DFT results

| crystal | symmetry | theory | n-type doping limit below the G0W0 CBM [eV] |
|---|---|---|---|
| Sb<sub>2</sub>SiO<sub>5</sub> | Cmc2<sub>1</sub> | r2SCAN for the defects, against the other code's G0W0 band edges | 1.60 |